compound & symmetry & method & remark & result \\
\hline
triclinic C$_{12}$H$_{11}$Cl$_{2}$HgNOS & P$\bar{1}$ & r²SCAN+rVV10 & - & cell volume 674.0 Å³; number of atoms in the cell 58 \\
orthorhombic intermetallic ZrTiW & Imma & EAM (force field) & doubtful: it relaxed to a cell whose proportions differ from the given one's by over 8% & cell volume (12 atoms) 227.8 Å³ \\
trigonal intermetallic Ru$_{4}$RhNi & P3m1 & r2SCAN & - & cell volume 78.72 Å³; number of atoms in the cell 6 \\
Hg4SSe2Te & P-4m2 & HISS+SOC & - & cell volume 232.0 Å³; number of formula units Z 1; volume per atom 29.00 Å³ \\
orthorhombic BaSe$_{2}$Mo$_{2}$O$_{11}$ & Cmc2$_{1}$ & PET-MAD-S 1.6 (machine-learned potential) & - & cell volume (64 atoms) 988.1 Å³ \\
tetragonal ZrGeO$_{4}$ & P$\bar{4}$m2 & LDA & - & cell volume 62.09 Å³; number of atoms in the cell 6 \\
tetragonal yttrium aluminum nitride (YAlN$_{2}$) & P4/mmm & PET-OMat-S+D3(BJ) (machine-learned potential) & - & cell volume 47.73 Å³; number of atoms in the cell 4 \\
rhombohedral Hg$_{2}$Zn$_{3}$S$_{2}$Te$_{3}$ & R3m & HSE06 & - & cell volume (hexagonal axes, 30 atoms) 830.8 Å³ \\
orthorhombic Mg$_{2}$AsN$_{3}$ & Cmc2$_{1}$ & HSE06 & - & cell volume (24 atoms) 285.8 Å³ \\
monoclinic Bi$_{3}$O$_{4}$F & C2/c & r2SCAN & - & cell volume 562.6 Å³; number of atoms in the cell 32 \\
trigonal intermetallic HfWRu & P3m1 & r2SCAN & - & cell volume 198.1 Å³; number of atoms in the cell 12 \\
rhombohedral intermetallic PdAu & R$\bar{3}$m & r2SCAN & - & cell volume (hexagonal axes, 6 atoms) 97.45 Å³ \\
tetragonal Mg$_{2}$GePbP$_{4}$ & I$\bar{4}$ & MS1 & - & cell volume 388.8 Å³; number of formula units Z 2 \\
rhombohedral Nb$_{2}$CSi & R$\bar{3}$m & PBE & - & cell volume (hexagonal axes) 171.4 Å³; number of atoms in the cell 12; volume per atom 14.28 Å³ \\
monoclinic Ga$_{3}$SeS$_{2}$ & C2/m & PBE+D3(BJ) & - & cell volume 542.5 Å³; number of atoms in the cell 24 \\
monoclinic Ga$_{24}$TiSi$_{5}$O$_{48}$ & P2/m & r²SCANh & - & cell volume (78 atoms) 816.7 Å³ \\
IrNi3GeSi3 & R3 & r2SCAN & - & cell volume (hexagonal axes) 289.9 Å³; number of atoms in the cell 24 \\
monoclinic intermetallic HfTi$_{4}$Mn & C2/m & N12 & - & cell volume 193.6 Å³; number of formula units Z 2; volume per atom 16.14 Å³ \\
CaCu2Si2 & I4/mmm & LDA & - & cell volume (10 atoms) 153.4 Å³ \\
orthorhombic silver scandium oxide (AgScO$_{2}$) & Pna2$_{1}$ & r2SCAN & - & cell volume (16 atoms) 245.6 Å³; volume per atom 15.35 Å³ \\
Ba2CaMoO6 & C2/m & HISS & - & cell volume 289.9 Å³; number of atoms in the cell 20 \\
tetragonal rubidium sodium rhenium oxide (RbNa$_{2}$ReO$_{4}$) & I$\bar{4}$ & revPBE0 & - & cell volume 282.3 Å³; number of formula units Z 2; volume per atom 17.64 Å³ \\
tetragonal intermetallic V$_{3}$Pd & P4/nmm & r2SCAN & - & cell volume 110.9 Å³; number of formula units Z 2 \\
tetragonal rubidium phosphide (RbP$_{3}$) & I4/mcm & PET-OMat-S+D3(BJ) (machine-learned potential) & - & cell volume (Z = 4) 505.0 Å³; volume per atom 31.56 Å³ \\